Computed values

At the r2SCAN level, BaMn2NAs (space group I4mm) (remark: doubtful) shows a formation energy of -0.51 eV/atom.
At the r²SCAN with HSE06 band edges level, Mg on Cu's site in Cu2ZnSiSe2S2 (space group C2) shows a transition level above valence band (+1/0) of 2.03 eV and a transition level below conduction band (+1/0) of 0.03 eV.
According to r²SCAN+U, KMnInF6 (space group P-31c) has an other spins edge below the valence band top of 2.93 eV and an other spins edge above the conduction band bottom of 0.21 eV.
According to r2SCAN, LaPtNiZn (space group R3m) has a density of states within about 0.2 eV of the Fermi level of 0.452 states/eV per atom and a mean Fermi velocity of 4.608 10⁵ m/s.